SrAu4Zn2Al in #166 by DFT (r2SCAN) → nearest-neighbour bond length d(Au–Zn) 2.60 Å, nearest-neighbour bond length d(Au–Al) 2.61 Å, nearest-neighbour bond length d(Sr–Au) 3.26 Å
Ti4C3Sb in P63/mmc by DFT (r2SCAN) → nearest-neighbour bond length d(Ti–C) 2.10 Å, nearest-neighbour bond length d(Ti–Sb) 2.89 Å
BaCrC in #129 by r2SCAN+rVV10 → nearest-neighbour bond length d(Cr–C) 2.02 Å, nearest-neighbour bond length d(Ba–C) 3.31 Å
KRu(SO4)2 in #12 by DFT (r2SCAN) → nearest-neighbour bond length d(S–O) 1.44 Å, nearest-neighbour bond length d(Ru–O) 2.03 Å, nearest-neighbour bond length d(K–O) 2.82 Å
Ba(ClO4)2 in Fddd by DFT (r2SCAN) → nearest-neighbour bond length d(Cl–O) 1.43 Å, nearest-neighbour bond length d(Ba–O) 2.92 Å
Pd5Si in #12 by DFT (r2SCAN) → nearest-neighbour bond length d(Pd–Si) 2.34 Å
BaAu2Bi4 in P42/mnm by r2SCAN+rVV10 → nearest-neighbour bond length d(Au–Bi) 2.94 Å, nearest-neighbour bond length d(Ba–Au) 3.66 Å
La3BC3 in #63 by DFT (r2SCAN) → nearest-neighbour bond length d(B–C) 1.45 Å, nearest-neighbour bond length d(La–C) 2.49 Å
TiNi5 in #65 by DFT (r2SCAN) → shortest Ni–Ni bond length 2.44 Å, nearest-neighbour bond length d(Ti–Ni) 2.50 Å
Sc2Rh5B2P in #127 by DFT (r2SCAN) → nearest-neighbour bond length d(Rh–B) 2.22 Å, nearest-neighbour bond length d(Rh–P) 2.56 Å, nearest-neighbour bond length d(Sc–B) 2.58 Å
Rh4Zn3Ge in I4/mmm by DFT (r2SCAN) → nearest-neighbour bond length d(Rh–Ge) 2.56 Å, nearest-neighbour bond length d(Rh–Zn) 2.56 Å
Cu3FeSe4 in #31 by DFT (r2SCAN) → nearest-neighbour bond length d(Fe–Se) 2.36 Å, nearest-neighbour bond length d(Cu–Se) 2.37 Å
LiMgPd2In2 in #164 by DFT (r2SCAN) → nearest-neighbour bond length d(Pd–In) 2.78 Å, nearest-neighbour bond length d(Li–Mg) 2.81 Å
Ce2CuGe6 in Amm2 by DFT (r2SCAN) → nearest-neighbour bond length d(Cu–Ge) 2.37 Å, shortest Ge–Ge bond length 2.45 Å, nearest-neighbour bond length d(Ce–Ge) 3.07 Å
BaZn3(CO3)4 in #155 by DFT (r2SCAN) → nearest-neighbour bond length d(C–O) 1.27 Å, nearest-neighbour bond length d(Zn–O) 2.02 Å, nearest-neighbour bond length d(Ba–O) 2.59 Å
VFePd4 in #123 by DFT (r2SCAN) → nearest-neighbour bond length d(Fe–Pd) 2.63 Å, nearest-neighbour bond length d(V–Pd) 2.68 Å
AlSbTe3 in #11 by r2SCAN+rVV10 → nearest-neighbour bond length d(Al–Te) 2.54 Å, nearest-neighbour bond length d(Sb–Te) 2.94 Å
Ca3NiCl8 in #166 by r2SCAN+U+rVV10 → nearest-neighbour bond length d(Ni–Cl) 2.47 Å, nearest-neighbour bond length d(Ca–Cl) 2.68 Å
YCo2Al2B in #123 by DFT (r2SCAN) → nearest-neighbour bond length d(Co–B) 1.97 Å, nearest-neighbour bond length d(Co–Al) 2.41 Å, nearest-neighbour bond length d(Y–B) 2.72 Å
Na2PoCl6 in #58 by r2SCAN+rVV10 → nearest-neighbour bond length d(Po–Cl) 2.61 Å, nearest-neighbour bond length d(Na–Cl) 2.75 Å
Zr5TiZn6 in #65 by DFT (r2SCAN) → nearest-neighbour bond length d(Ti–Zn) 2.76 Å, nearest-neighbour bond length d(Zr–Zn) 2.81 Å
PdHCl5 in #8 by r2SCAN+rVV10 → nearest-neighbour bond length d(H–Cl) 1.30 Å, nearest-neighbour bond length d(Pd–Cl) 2.31 Å
Cs2BaCdBi2 in #26 by r2SCAN+rVV10 → nearest-neighbour bond length d(Cd–Bi) 3.09 Å, nearest-neighbour bond length d(Ba–Bi) 3.55 Å, nearest-neighbour bond length d(Cs–Bi) 3.65 Å
RbK2ZrF7 in #8 by DFT (r2SCAN) → nearest-neighbour bond length d(Zr–F) 2.07 Å, nearest-neighbour bond length d(K–F) 2.59 Å, nearest-neighbour bond length d(Rb–F) 2.72 Å
NdPt3B in #99 by DFT (r2SCAN) → nearest-neighbour bond length d(Pt–B) 2.09 Å, nearest-neighbour bond length d(Nd–Pt) 2.90 Å
BiIn2AlSe6 in #15 by r2SCAN+rVV10 → nearest-neighbour bond length d(Al–Se) 2.40 Å, nearest-neighbour bond length d(In–Se) 2.56 Å, nearest-neighbour bond length d(Bi–Se) 2.89 Å
Li2HgPuCl8 in #10 by r2SCAN+rVV10 → nearest-neighbour bond length d(Hg–Cl) 2.44 Å, nearest-neighbour bond length d(Pu–Cl) 2.56 Å, nearest-neighbour bond length d(Li–Cl) 2.58 Å
HfZr2PtAu2Al3 in #38 by DFT (r2SCAN) → nearest-neighbour bond length d(Au–Al) 2.61 Å, nearest-neighbour bond length d(Pt–Al) 2.62 Å, nearest-neighbour bond length d(Hf–Pt) 2.76 Å, nearest-neighbour bond length d(Zr–Pt) 2.81 Å
ZrOF2 in #29 by r2SCAN+rVV10 → nearest-neighbour bond length d(Zr–O) 2.03 Å, nearest-neighbour bond length d(Zr–F) 2.07 Å
TiMoN2 in Pmmn by DFT (r2SCAN) → nearest-neighbour bond length d(Mo–N) 2.13 Å, nearest-neighbour bond length d(Ti–N) 2.13 Å
Mn4As3 in #12 by DFT (r2SCAN) → nearest-neighbour bond length d(Mn–As) 2.50 Å
C16H10BrN4O3Re in #2 by r2SCAN+rVV10 → nearest-neighbour bond length d(C–H) 1.08 Å, nearest-neighbour bond length d(C–O) 1.15 Å, nearest-neighbour bond length d(C–N) 1.32 Å, shortest C–C bond length 1.35 Å, nearest-neighbour bond length d(Re–C) 1.90 Å, nearest-neighbour bond length d(H–Br) 2.63 Å